First-principles data

[r2SCAN with HSE06 band edges] YRh on 3C-SiC(110) (remark: this method failed its lab check): n-type barrier height = 0.66 eV, p-type barrier height = 1.56 eV
[r2SCAN+rVV10 with HSE06 band edges] Fm-3m Au(100) on P21/c HfO2(11-1) (remark: this method failed a lab check: a barrier's change between two metals on one substrate): n-type barrier height = 2.45 eV, p-type barrier height = 3.22 eV [observed: Au on HfO2: Schottky barrier for electrons = 3.7 eV (ALD film on (100) Si, internal photoemission)]
[r2SCAN+rVV10 with HSE06 band edges] single-layer HfS₂ supported on Tl(101̄0) (remark: this method failed a lab check: a barrier's change between two contacts, against spectra): n-type barrier height = 0.238 eV, p-type barrier height = 1.815 eV
[r2SCAN+rVV10 with HSE06 band edges] P4/mmm TaRu(110) on R-3m Ba3P2O8(01-15) (remark: this method failed a lab check: a barrier's change between two metals on one substrate): n-type barrier height = 1.90 eV, p-type barrier height = 5.15 eV
[r2SCAN+rVV10 with HSE06 band edges] monolayer WSi2N4 on ZrC(100) (remark: this method failed a lab check: a barrier's change between two contacts, against spectra): n-type barrier height = 0.733 eV, p-type barrier height = 1.961 eV
[r2SCAN with hybrid band edges] Sm₀.₆Ga₀.₄O₁.₅/4H-SiC (remark: a learned potential made the glass; this method failed a lab check: barrier for electrons; 4f levels left out): conduction band offset (Sm₀.₆Ga₀.₄O₁.₅ relative to 4H-SiC) = -0.305 eV
[r2SCAN with HSE06 band edges] SrSi/β-Ga₂O₃(100) Schottky contact (remark: this method failed its lab check): n-type barrier height = -0.09 eV, p-type barrier height = 4.28 eV
[r2SCAN with HSE06 band edges] TiSi/3C-SiC(110) Schottky contact (remark: this method failed its lab check): n-type barrier height = 0.39 eV, p-type barrier height = 1.84 eV
[r2SCAN+rVV10 with HSE06 band edges] Cr(110) on top of Sr-terminated orthorhombic perovskite-type SrZrO₃(010): n-type barrier height = 1.35 eV
[r2SCAN with HSE06 band edges] Hf₅Ge₃/Si(100) Schottky contact: n-type barrier height = 0.27 eV, p-type barrier height = 0.85 eV
[r2SCAN with HSE06 band edges] TaSi₂/Si(100) Schottky contact, with interfacial O (remark: this method failed its lab check): n-type barrier height = 0.58 eV, p-type barrier height = 0.54 eV
[r2SCAN with HSE06 band edges] Ti₃AlC₂/H-terminated diamond(100) Schottky contact (remark: this method failed its lab check): n-type barrier height = 4.86 eV
[r2SCAN with HSE06 band edges] Hf/SiGe(100) Schottky contact: n-type barrier height = 0.254 eV, p-type barrier height = 0.781 eV
[r2SCAN+rVV10 with HSE06 band edges] NiAl(110) on BaO(001) (rock salt structure): n-type barrier height = 0.38 eV
[r2SCAN with HSE06 band edges] Be₅Au/c-BN(001) Schottky contact (remark: this method failed its lab check): n-type barrier height = 2.07 eV, p-type barrier height = 3.72 eV
[r2SCAN with HSE06 band edges] Lu/c-BN(110) Schottky contact (remark: this method failed its lab check): n-type barrier height = 3.30 eV, p-type barrier height = 2.48 eV
[r2SCAN with HSE06 band edges] Pt₂Sn₃/AlN(0001) Schottky contact (remark: this method failed its lab check): n-type barrier height = 2.69 eV, p-type barrier height = 2.92 eV
[r2SCAN+rVV10 with HSE06 band edges] P-3m1 NiTe2(0001) on C2/c Nb2O5(100) (remark: this method failed a lab check: a barrier's change between two metals on one substrate): n-type barrier height = 0.274 eV, p-type barrier height = 3.83 eV
[r2SCAN with HSE06 band edges] V2C on 3C-SiC(110) (remark: this method failed its lab check): n-type barrier height = 0.50 eV, p-type barrier height = 1.72 eV
[r2SCAN with hybrid band edges] HfSrO₃/InGaP₂ (remark: a learned potential made the glass; this method failed its lab check): conduction band offset (HfSrO₃ relative to InGaP₂) = 1.654 eV, valence band offset (barrier for holes) = 2.245 eV
[r2SCAN with HSE06 band edges] YB2 on β-Ga2O3(100) (remark: this method failed its lab check): n-type barrier height = 0.10 eV, p-type barrier height = 4.09 eV
[r2SCAN with HSE06 band edges] Pt/BAs(110) Schottky contact (remark: this method failed a lab check: a barrier's change between two contacts on one III–V crystal; this method failed a lab check: a barrier's change between two nitrides or other such compounds on Si or Ge): n-type barrier height = 1.37 eV, p-type barrier height = 0.39 eV
[r2SCAN with HSE06 band edges] Mo/CdTe(001) Schottky contact (remark: this method failed a lab check: a barrier's change between two contacts on one III–V crystal; this method failed a lab check: a barrier's change between two nitrides or other such compounds on Si or Ge): n-type barrier height = 0.551 eV, p-type barrier height = 0.692 eV [observed: Mo on CdTe: Schottky barrier for holes = 0.51 eV (film, back contact of CdTe solar cell, highest value found, J-V-T)]
[r2SCAN with HSE06 band edges] YS on GaN(10-10) (remark: this method failed its lab check): n-type barrier height = 0.62 eV, p-type barrier height = 2.53 eV
[r2SCAN with HSE06 band edges] K/InAlAs₂(001) Schottky contact (remark: this method failed a lab check: a barrier's change between two contacts on one III–V crystal; this method failed a lab check: a barrier's change between two nitrides or other such compounds on Si or Ge): n-type barrier height = 0.755 eV, p-type barrier height = 0.605 eV
[r2SCAN+rVV10 with HSE06 band edges] I4/mmm In(101) on I41/amd ZrSiO4(100) (remark: this method failed a lab check: a barrier's change between two metals on one substrate): n-type barrier height = 1.61 eV, p-type barrier height = 4.88 eV
[r2SCAN+rVV10 with HSE06 band edges] hexagonal GaN(112̄0) with a Ca(110) overlayer (remark: this method failed a lab check: a barrier's change between two metals on one substrate): n-type barrier height = 0.99 eV, p-type barrier height = 2.21 eV
[r2SCAN with HSE06 band edges] VP/β-Ga₂O₃(001) Schottky contact (remark: this method failed its lab check): n-type barrier height = 0.03 eV, p-type barrier height = 4.16 eV
[r2SCAN+rVV10 with HSE06 band edges] Zn(0001) on top of thortveitite-type Sc₂Si₂O₇(110): n-type barrier height = 1.74 eV
[r2SCAN with HSE06 band edges] Rh₂Si/Si(100) Schottky contact, with interfacial Ca (remark: this method failed its lab check): n-type barrier height = 0.58 eV, p-type barrier height = 0.54 eV
[r2SCAN+rVV10 with HSE06 band edges] single-layer GaS supported on Ag(100) (remark: this method failed a lab check: a barrier's change between two contacts, against spectra): n-type barrier height = 0.423 eV, p-type barrier height = 2.852 eV
[r2SCAN with HSE06 band edges] Y₅Sn₃/4H-SiC(0001) Schottky contact (remark: this method failed its lab check): n-type barrier height = 1.80 eV, p-type barrier height = 1.33 eV